Calculated properties

Formula	Space group	Case	Theory	Remark	Result	lab value
Zn2GeSiP4	I-4	(110) surface plane, top layer ZnGeP2, then ZnSiP2, from the bulk band edges	HSE06 hybrid DFT	-	surface electron affinity 3.9 eV	-
CaScS2F	P4/nmm	-	r2SCAN meta-GGA	-	maximum polar-mode LO frequency ωLO 472 cm^-1	-
PbSnS2 (lead tin sulfide)	P2_1/c	temperature: 600, bands: hse06, carriers: electrons, doping: 19	AMSET without the carriers' screening of phonons (r2SCAN's bands fitted to HSE06's, with spin-orbit coupling)	-	Seebeck coefficient calculated with AMSET at 600 K and an electron concentration of 10¹⁹ cm⁻³ -326 uV/K; AMSET-calculated power factor (PF) at 600 K, maximised over electron concentration 13.8 μW/(cm K²); (S²σ)_max along the best-performing axis (n-type, T = 600 K, AMSET) 32.3 μW/(cm K²); ratio of the maximum n-type power factor along the best axis to the worst-axis power factor at the same carrier concentration (AMSET, 600 K) 7.8; zT_max (n-type, 600 K, assumed κ_lat) 0.52	-
V2CS	R-3m	(11-20) surface plane, 6.1 Å film	DFT (PBEsol)	-	calculated E_gap 0.0 eV	-
LaTe (lanthanum telluride)	P-6m2	wavelength: 633, thickness: 10	DFT (PBEsol)	-	plasma energy (minimum over polarisation directions) 2.76 eV; intermediate-to-maximum principal plasma frequency ratio 0.92; photon-energy span of the optically clear window above the lowest-lying plasmon mode 0.00 eV; reflectance (633 nm) 19 %; −ε1/ε2 at 633 nm 0.00; lightness L* 57	-
Ba2Pt2Sb (barium platinum antimonide)	C2/c	-	r2SCAN+rVV10	-	Ba 5d PDOS at EF (states/eV/Ba atom) 0.41; Pt 5d PDOS at EF (states/eV/Pt atom) 0.51; Sb 5s PDOS at EF (states/eV/Sb atom) 0.025; Sb 5p PDOS at EF (states/eV/Sb atom) 0.93	-
Cs2CoU3O12 (cesium cobalt uranium oxide)	R-3m	-	r2SCAN+U	-	mean Cs Bader volume 38.1 Å3; mean Co Bader volume 6.7 Å3; mean U Bader volume 14.2 Å3; mean O Bader volume 15.2 Å3	-
Ba3Bi2 intermetallic	P-3m1	-	DFT (PBEsol)	-	V/N 45 Å3/atom	-
Hf3ZrZn8 intermetallic	P3m1	-	r2SCAN meta-GGA	-	V/N 16 Å3/atom	-
In4VCl6 (indium vanadium chloride)	P4/mnc	-	r2SCAN+U+rVV10	-	mean In Bader volume 27.6 Å3; mean V Bader volume 11.2 Å3; mean Cl Bader volume 29.0 Å3	-
α-quartz BeF2	-	mobile holes (h⁺)	r2SCAN + SOC	The holes are so heavy that they may hop rather than move in bands, which the calculation assumes	thermopower at 900 K for a doping level of 1e+18 cm⁻³ 931 uV/K; thermopower at 900 K for a doping level of 1e+19 cm⁻³ 733 uV/K; thermopower at 900 K for a doping level of 1e+20 cm⁻³ 535 uV/K; thermopower at 900 K for a doping level of 1e+21 cm⁻³ 336 uV/K	-
monoclinic CoGe	C2/m	-	r2SCAN meta-GGA	-	G-modulus 95.7 GPa; E 241 GPa; ν 0.26; theoretical density 8.42 g/cm^3; K 164 GPa; Ranganathan–Ostoja-Starzewski anisotropy index 0.36	density 8.24 g/cm³ (Ni3Sn4 type, pycnometric)
Ag3AuF12 (silver gold fluoride)	P-1	(1-10) surface plane, top layer F, then F and F	r2SCAN meta-GGA	-	surface energy σ 0.2 J m⁻²	-
K2ScP2S7	P-1	-	r2SCAN+rVV10	-	distance to the convex hull 0.0 meV per atom; atomisation energy per atom 4.02 eV/atom; theoretical density 2.30 g/cm^3	-
CsTl2PaBr8 (cesium thallium protactinium bromide)	P2/m	-	r2SCAN+rVV10	-	density of states effective mass for electrons 24 mₑ; effective conduction band density of states (300 K) 3e+21 per cm³; energy separation to the next conduction band 0.17 eV; effective hole mass 4.2 mₑ; mdh* 6.3 mₑ; valence-band effective DOS at 300 K 4e+20 per cm³	-
CdSe(10-10) covered by ZrSi2	-	-	r2SCAN with HSE06 band edges	this method failed a lab check: a barrier's change between two contacts on one III–V crystal; this method failed a lab check: a barrier's change between two nitrides or other such compounds on Si or Ge	n-SBH -0.236 eV; p-SBH 1.65 eV	-
Zr2SSeTe2	Imm2	-	MACE-MPA-0 (machine-learned potential)	-	lowest Γ-point phonon frequency excluding acoustic modes (imaginary reported as negative) 52.49 cm^-1	-
Ba2HgF6	P-3m1	-	r2SCAN0	-	net magnetization 0.0 μB/atom	-
HfZrO4 (hafnium zirconium oxide)	Pc	Ta substituting for Hf complexed with Y substituting for Zr, an ordered alloy	HSE06 hybrid DFT	some electrons of Ta_Hf–Y_Zr(-4) may be the host's own	magnetic moment (q = -4) 0 Bohr magnetons	-
La5Ru2Ge (lanthanum ruthenium germanide)	I4/mcm	-	r2SCAN meta-GGA	-	V/N 27 Å3/atom	-
MgRuSn intermetallic	P4/nmm	-	r2SCAN meta-GGA	-	V/N 20 Å3/atom	-
C8H20Ga2O2	P-1	-	r2SCAN+rVV10 shifted to the HSE06 gap	-	E_onset (direct absorption, α = 1/μm) 6.03 eV; calculated E_onset − Eg 0.14 eV; E_onset (direct absorption, α = 10/μm) 6.63 eV; 589 nm absorption coefficient due to k-conserving transitions 0.00 per μm; maximum theoretical PV efficiency for a 0.5-micrometer-thick absorber (direct absorption only) 0.0 %	-
Zn2GaPN4	I-4	Mg substituting for Ga, in equilibrium with the phases into which the crystal would decompose	r2SCAN with HSE06 band edges	further charges may be stable	E_form (EF at midgap) 0.96 eV	-
ZrPd2 intermetallic	I4/mmm	neutral Pd vacancy, 27-atom cell, Pd-rich	DFT (PBEsol)	-	energy of formation 2.1 eV	-
Ca2MgWO6	P21/c	(001) surface, ending in half a plane of Ca2O2 over 2 O	r2SCAN meta-GGA	-	shift of the outer O atoms toward the vacuum, relative to the slab midplane 0.04 Å; shift of the outer Ca atoms toward the vacuum, relative to the slab midplane -0.33 Å	-
YCu4Zn8 intermetallic	I4/mmm	(321) surface plane	r2SCAN meta-GGA	-	surface energy σ 1.4 J m⁻²	-
Ga2Ge2O7	C2/m	-	r2SCAN meta-GGA	has imaginary modes; without LO-TO splitting	highest optical phonon frequency at Γ 1087 cm^-1	-
La7Zn3N2 (lanthanum zinc nitride)	Cmmm	-	r2SCAN meta-GGA	-	interband part of Im ε(ω) at a photon energy of 3 eV 6.3; interband part of Im ε(ω) at a photon energy of 5 eV 7.4	-
Hf3ZrTi2Au3Cu3	Cmm2	+1.2% uniaxial strain along [001]	MGGAC	-	density of states within about 0.4 eV of the Fermi energy 0.503 states/eV per atom	-
Ti5Ir4Pd intermetallic	P4/mmm	-	r2SCAN meta-GGA	-	electronic density of states at the Fermi level N(EF) 0.84 per eV per atom	-
BTe	R-3m	-	r2SCAN + SOC	-	intrinsic carrier concentration ni at T = 900 K 1.2e+16 per cm³	-
Au3Zn2	Fdd2	-	r2SCAN meta-GGA	-	Au 5d PDOS at EF (states/eV/Au atom) 0.054; Zn 3d PDOS at EF (states/eV/Zn atom) 0.004	-